wadsleyite (Mg2SiO4) [Imma, #74]
functional: r²SCAN
unit cell volume: 535.7 Å³
number of formula units Z: 8

tetragonal AuPt [P4/mmm, #123]
functional: CHGNet 0.3.0 (machine-learned potential)
unit cell volume: 33.85 Å³
number of formula units Z: 1

trigonal Cd2MgS2Te [P3m1, #156]
functional: r²SCAN
unit cell volume (Z = 1): 165.9 Å³

monoclinic NaF2(BF4) [C2/m, #12]
functional: r²SCAN
unit cell volume (Z = 4): 426.6 Å³
volume per atom: 13.33 Å³